DFT results

formula  symmetry  functional  remark  result
SnGeSi6  P-42m  PW91  -  volume of the conventional unit cell 180.2 Å³; number of atoms in the cell 8; volume per atom 22.52 Å³
ScYO3  P3m1  DFT-PBE  -  cell volume 62.76 Å³; number of atoms in the cell 5; volume per atom 12.55 Å³
Sr4Hf3GeO12  P-1  DFT (r2SCAN)  -  conventional cell volume 259.6 Å³; number of atoms in the cell 20
MgTi5Co6  Immm, No. 71  DFT (r2SCAN)  -  unit cell volume (Z = 2) 319.7 Å³
CaZrIr2  P4/mmm, No. 123  AM05  -  unit cell volume 73.42 Å³; number of formula units Z 1
CoSn2  I4/mcm  SevenNet-0 (machine-learned potential)  -  cell volume V 222.9 Å³; number of atoms in the cell 12
MgInBr3  Pnma, No. 62  r²SCAN+rVV10  -  conventional cell volume (Z = 4) 562.4 Å³
Cd2Zn5S5Te2  R3m  r²SCAN+SOC  -  unit cell volume (hexagonal axes) 995.5 Å³; number of atoms in the cell 42
CaAg2Ge2  Fmmm  DFT-PBEsol  -  unit cell volume 397.6 Å³; number of atoms in the cell 20
rocksalt TiC  -  DFT-PBEsol  -  unit cell volume 79.40 Å³; number of atoms in the cell 8; volume per atom 9.925 Å³
K3Cr(OH)6  R-3c  r²SCAN+U  -  conventional cell volume (hexagonal axes, 96 atoms) 1088 Å³
Mg8S6TeSe  I-42m, No. 121  DFT-PBEsol  -  conventional cell volume 772.2 Å³; number of formula units Z 2
SrAuSi  I-4m2, No. 119  HSE12s  -  unit cell volume 295.8 Å³; number of atoms in the cell 12; volume per atom 24.65 Å³
AgTmTe2  P3m1, No. 156  r²SCAN+rVV10  -  volume of the conventional unit cell 123.0 Å³; number of formula units Z 1
Ag2MnSnS4  Pmn2_1, No. 31  DFT (r2SCAN)  -  unit-cell volume 377.4 Å³; number of atoms in the cell 16; volume per atom 23.59 Å³
ScIn8  I4/mmm, No. 139  DFT (r2SCAN)  -  unit cell volume 446.2 Å³; number of atoms in the cell 18
ZnAs  P2_1/c, No. 14  hybrid DFT (HSE06)  -  unit-cell volume 166.2 Å³; number of atoms in the cell 8
SnGe2Br6  C2/m, No. 12  rev-vdW-DF2  -  volume of the unit cell (18 atoms) 561.7 Å³
Ag3Au2In5Se10  Cm, No. 8  r²SCAN+rVV10  -  cell volume 1085 Å³; number of formula units Z 2
PdNi6Si4  P3m1, No. 156  DFT-PBEsol  -  unit cell volume 130.3 Å³; number of atoms in the cell 11
Ba2Pt3  P6_3/mmc, No. 194  r²SCAN+rVV10  -  unit-cell volume (10 atoms) 247.9 Å³
Hf2GaSb3  P-4m2, No. 115  DFT (r2SCAN)  -  unit cell volume (6 atoms) 132.7 Å³
Ba2NbO3N  Immm, No. 71  DFT (r2SCAN)  -  volume of the unit cell (14 atoms) 227.6 Å³
Al2Mo5  R-3m, No. 166  hybrid DFT (HSE06)  -  volume of the conventional unit cell (hexagonal axes) 322.1 Å³; number of formula units Z 3
CrB-type ZrPt  -  DFT-PBEsol  -  cell volume V (Z = 4) 149.5 Å³
Rb2PdSSe  Cmc2_1, No. 36  DFT-PBEsol  -  unit cell volume (Z = 4) 560.2 Å³; volume per atom 28.01 Å³
Mg2ZrTiO6  P4/mmm, No. 123  DFT (r2SCAN)  -  cell volume 124.4 Å³; number of atoms in the cell 10
Ca5Bi2O2  P4/mmm  r²SCAN0  -  unit cell volume (9 atoms) 216.3 Å³
HfTiVSi6  Cm  DFT-PBEsol  -  cell volume (Z = 2) 253.2 Å³
HgCdC4N4S4  I-4, No. 82  DFT (r2SCAN)  doubtful: two programs disagree under PBEsol  volume of the unit cell 573.0 Å³; number of formula units Z 2
CoFe  Cmmm, No. 65  DFT-PBEsol  -  unit cell volume (4 atoms) 43.77 Å³; volume per atom 10.94 Å³
FeTaSe4  Cm  r²SCAN+rVV10  -  unit cell volume (Z = 2) 246.9 Å³